Calculated properties

According to r2SCAN, intermetallic Sc3Mg2Zn2 [C2/m] has a CIELAB lightness L* of 78, an a* of 0.00, a yellowness (b*) of 3 and a metric chroma C*ab of 3.
According to r2SCAN, the cerium magnesium germanide Ce6Mg23Ge [Fm-3m] has a CIELAB lightness L* of 82, an a* of 1, a yellowness (b*) of -3 and a metric chroma C*ab of 3.
At the r2SCAN level, the niobium gallium germanide Nb2Ga3Ge [C2/m] shows a CIELAB lightness L* of 78, an a* of 0.00, a yellowness (b*) of -1 and a metric chroma C*ab of 1.
At the r2SCAN level, intermetallic Mg2Al [Cmcm] shows a CIELAB lightness L* of 95, an a* of 0.00, a yellowness (b*) of 0.00 and a metric chroma C*ab of 0.00.
According to r2SCAN, Y4NiSeS2 [P2/m] has a CIELAB lightness L* of 63, an a* of 4, a yellowness (b*) of 3 and a metric chroma C*ab of 5.
According to r2SCAN, the calcium palladium arsenide Ca2Pd8As [Amm2] has a CIELAB lightness L* of 82, an a* of -2, a yellowness (b*) of 5 and a metric chroma C*ab of 5.
At the r2SCAN+rVV10 level, TaSeS [R3m] shows a CIELAB lightness L* of 60, an a* of 2, a yellowness (b*) of -3 and a metric chroma C*ab of 4.
At the r2SCAN level, intermetallic Ca5MgAu6 [Immm] shows a CIELAB lightness L* of 80, an a* of 2, a yellowness (b*) of 5 and a metric chroma C*ab of 5.
At the r2SCAN level, intermetallic CaRh2Al2 [P4/mbm] shows a CIELAB lightness L* of 75, an a* of 2, a yellowness (b*) of 7 and a metric chroma C*ab of 7.
At the r2SCAN level, intermetallic SrMg3In [P2_1/m] shows a CIELAB lightness L* of 85, an a* of 0.00, a yellowness (b*) of -2 and a metric chroma C*ab of 2.
According to r2SCAN, Mn2Al [I4/mmm] has a CIELAB lightness L* of 76, an a* of -1, a yellowness (b*) of 4 and a metric chroma C*ab of 4.
At the r2SCAN level, Ba3O2F [Immm] shows a CIELAB lightness L* of 50, an a* of 59, a yellowness (b*) of 63 and a metric chroma C*ab of 86.
According to r2SCAN, the tungsten molybdenum manganese boride WMo2MnB4 [Amm2] has a CIELAB lightness L* of 80, an a* of -1, a yellowness (b*) of 5 and a metric chroma C*ab of 5.
According to r2SCAN, intermetallic Mg5Ag2In2 [Cmce] has a CIELAB lightness L* of 94, an a* of 0.00, a yellowness (b*) of 0.00 and a metric chroma C*ab of 0.00.